Simulation summary

r2SCAN with HSE06 band edges predicts that a B dopant on a Si site (BSi) in monoclinic Al4SiO8 (No. 12) has a zero-phonon line (ZPL) for electron capture at q = 0 of 4.42 eV, a reorganisation energy λ for electron capture by a centre of charge 0 of 1.40 eV, an average phonon energy ⟨ħω⟩ for electron trapping at a defect of charge 0 of 86 meV, a HR factor S, lower limit (e⁻ capture, charge state 0) of 16.2, a classical nonradiative multiphonon (NMP) barrier for electron capture in charge state 0 of 1.63 eV and a PL peak position for radiative electron capture by the 0 charge state of 3.02 eV. PET-MAD-S 1.6+D3(BJ) (machine-learned potential) gives monoclinic Si2HCl5 (No. 14) (under an applied pressure of 1.5 GPa) (remark: without LO-TO splitting) a highest Γ-point phonon frequency of 2327 cm^-1. r2SCAN predicts that hexagonal SnTaS2 (No. 194) has a bulk modulus K of 80 GPa. r2SCAN+rVV10 gives triclinic Li2CeSnBr8 (No. 2) a mean Bader atomic volume of lithium of 3.9 Å³, a mean Bader atomic volume of cerium of 19.0 Å³, a mean Bader atomic volume of tin of 22.8 Å³ and a mean Bader atomic volume of bromine of 40.2 Å³. r2SCAN + SOC gives triclinic LaCoN3 (No. 2) a valence-band spin splitting of 0.00 meV, a linear-in-k valence-band spin-splitting parameter of 0.00 eV Å, a spin splitting of the conduction band of 0.00 meV and a coefficient α of the linear-in-k spin splitting in the conduction band of 0.00 eV Å. r2SCAN+D3(BJ) gives neutral antisite Ti on the As sublattice (TiAs) (9-fold site) in orthorhombic Zr3Ti4As4 (No. 71) (supercell of 33 atoms) a N(E) within ~0.4 eV of E_F of 0.659 states/eV per atom. BEEF-vdW predicts that monoclinic Ba6CoNi2Ge3 (No. 8) (remark: doubtful: it includes the strain energy of another functional's geometry) has an energy relative to the composition-weighted average of Ba2NiGe and Ba2CoGe in their R3m forms of 0.327 meV per atom. r2SCAN gives Sc6TeSe5 (C2/m) a C46 of 27.2 GPa. r2SCAN gives orthorhombic Ca2PuIr2 (No. 71) a n(Pu 6d) per atom summed over filled states of 3.1, a normalized first moment of the occupied Pu 6d projected density of states about E_F of -2.46 eV, a n(Pu 5f) per atom summed over filled states of 5.5, a normalized first moment of the occupied Pu 5f projected density of states about E_F of -1.16 eV, a n(Ir 5d) per atom summed over filled states of 8.1 and a normalized first moment of the occupied Ir 5d projected density of states about E_F of -2.74 eV. MACE-MPA-0+D3(BJ) (machine-learned potential) predicts that tetragonal NaAgAl2Se4 (No. 82) has a formation energy of -0.81 eV atom⁻¹. r2SCAN predicts that monoclinic ZrNiCu2 (No. 6) has a net spin moment of 0.00 μB/atom. PBEsol predicts that Ca4Pt (Pm-3m) has an atomic volume of 35.0 Å³/atom. r2SCAN gives triclinic Na2Ni2USe4 (No. 2) a modulus of the Ni atomic spin moment with SO coupling of 0.90 μ_B, a modulus of the U atomic spin moment with SO coupling of 1.84 μ_B and a net spin magnetisation including spin-orbit coupling of 0.10 μB per formula unit. r2SCAN+rVV10 predicts that monoclinic RbTlSiSeS2 (No. 12) has a m_h* along b of 0.38 m0, a m* of holes at 16° from the a-axis of 5.0 m0 and a hole effective mass at 16° from the normal to the ab plane of 7.0 m0. r2SCAN gives hexagonal CrVSe4 (No. 187) an average spin moment per Cr atom including induced moments of 1.66 μ_B and an average spin moment per V atom including induced moments of 1 μ_B. r2SCAN gives tetragonal Pd5In2Sb (No. 139) an interband contribution to ε_2 at 0.5 eV of 56, an interband contribution to ε_2 at 0.75 eV of 41, an interband contribution to ε_2 at 1 eV of 30, an interband contribution to ε_2 at 1.25 eV of 26, an interband contribution to ε_2 at 1.5 eV of 17 and an interband contribution to ε_2 at 2 eV of 11.